Calculated properties

crystal; symmetry; theory; remark; result
PtGaGe; F-43m; DFT (PBEsol); -; "cell volume V 211.2 Å³; number of formula units Z 4"
GdPtSi; I4_1md; SevenNet-0 (machine-learned potential); -; cell volume V (12 atoms) 248.4 Å³
SnZr3S2Se6; Pm; GFN1-xTB (tight binding); doubtful: it relaxed to a cell whose proportions differ from the given one's by over 8%; "cell volume V 268.4 Å³; number of formula units Z 1"
Cs2KRbCa4Sb4; I4mm; PET-OMat-S (machine-learned potential); -; cell volume V (24 atoms) 1020 Å³